Simulation summary

Calculations on Co on Cd's site in CdSiP2 in I-42d (in the growth that favours it most) with r2SCAN with HSE06 band edges yield a formation energy at the VBM for charge state +3 of 2.20 eV, a formation energy at the VBM for charge state 0 of 1.24 eV, a formation energy at the VBM for charge state -1 of 2.57 eV and a formation energy at the VBM for charge state -2 of 5.10 eV.
With r2SCAN with HSE06 band edges, we obtain for Si on Al's site in ZnAlAsS in R3m (in the growth that favours it most) a formation energy at the VBM for charge state +1 of -0.70 eV, a formation energy at the VBM for charge state 0 of 1.54 eV and a formation energy at the VBM for charge state -1 of 3.96 eV.